Computed values

Calculations on Al$_\text{i}$ migration in 4H-silicon carbide (charge state +3) with RPA+ on r²SCAN's orbitals (remark: this method missed its lab check) yield a migration barrier (within the (0 0 1) plane) of 2.50 eV.
With RPA+ on r²SCAN's orbitals, we obtain for As migration by the vacancy mechanism in GaN (wurtzite, on N's site, paired with a vacancy of N, charge +1) (remark: this method missed its lab check) a migration barrier (in all three dimensions) of 4.48 eV.